Simulation summary

In3Se4 (R-3m) / r²SCAN+rVV10 / mean atomic volume 25 Å3/atom
Ni3Sn2Se2 (R-3m) / DFT (r2SCAN) / elastic constant C11 106 GPa / elastic constant C12 50.4 GPa / elastic constant C13 59.5 GPa / elastic constant C33 153 GPa / elastic constant C44 44.8 GPa / elastic constant C14 -8.1 GPa